- monoclinic PuRb2S3 (space group C2/m): r2SCAN+rVV10 normalized first moment of the occupied S 3p projected density of states about the VBM -1.57 eV
- La2MgMnSe5 (space group Cmc21): DFT-r2SCAN normalized first moment of the occupied Se 4p projected density of states about the VBM -2.35 eV
- monoclinic K2Li2PuS4 (space group C2/m): DFT-r2SCAN normalized first moment of the occupied S 3p projected density of states about the VBM -1.54 eV
- cubic InSe8W4 (space group F-43m): DFT-r2SCAN normalized first moment of the occupied Se 4p projected density of states about the VBM -3.74 eV
- monoclinic CdCl6K2Tl2 (space group C2/m): r2SCAN+rVV10 normalized first moment of the occupied Cd 4d projected density of states about the VBM -6.90 eV, occupation n_3p per Cl atom 5.6, normalized first moment of the occupied Cl 3p projected density of states about the VBM -1.65 eV
- orthorhombic CrSbSe3 (space group Pnma): r2SCAN+rVV10 normalized first moment of the occupied Se 4p projected density of states about the VBM -2.91 eV
- RbBeInCl4 (space group P21/m): r2SCAN+rVV10 normalized first moment of the occupied Cl 3p projected density of states about the VBM -2.38 eV
- trigonal Ag6S5Tl4 (space group P31m): r2SCAN+rVV10 normalized first moment of the occupied S 3p projected density of states about the VBM -2.58 eV
- monoclinic CaLi2Te4Th (space group P2/m): r2SCAN+rVV10 normalized first moment of the occupied Te 5p projected density of states about the VBM -1.66 eV
- monoclinic CeCl6CsPd (space group C2): r2SCAN+U normalized first moment of the occupied Pd 4d projected density of states about the VBM -2.55 eV, occupation n_3p per Cl atom 5.4, normalized first moment of the occupied Cl 3p projected density of states about the VBM -3.04 eV
- orthorhombic KS4Tl2V (space group Pmn2_1): r2SCAN+rVV10 normalized first moment of the occupied V 3d projected density of states about the VBM -2.56 eV, occupation n_3p per S atom 4.6, normalized first moment of the occupied S 3p projected density of states about the VBM -2.19 eV
- tetragonal Br6CeKNa (space group P4_2nm): r2SCAN+rVV10 normalized first moment of the occupied Br 4p projected density of states about the VBM -1.19 eV
- tetragonal KPaSSe2 (space group P4/mmm): r2SCAN+rVV10 normalized first moment of the occupied Se 4p projected density of states about the VBM -2.07 eV, occupation n_3p per S atom 4.4, normalized first moment of the occupied S 3p projected density of states about the VBM -2.47 eV
- Tl2TiS4 (space group Pbca): r2SCAN+rVV10 normalized first moment of the occupied S 3p projected density of states about the VBM -2.62 eV
- Ag2MgSnTe4 (space group I-42m): r2SCAN+rVV10 normalized first moment of the occupied Te 5s projected density of states about the VBM -11.27 eV, occupation n_5p per Te atom 4.7, normalized first moment of the occupied Te 5p projected density of states about the VBM -2.60 eV
- orthorhombic AgAsS4Sn (space group Imma): DFT-r2SCAN normalized first moment of the occupied As 4s projected density of states about the VBM -9.68 eV, occupation n_4p per As atom 2.5, occupation n_3p per S atom 4.6, normalized first moment of the occupied S 3p projected density of states about the VBM -2.98 eV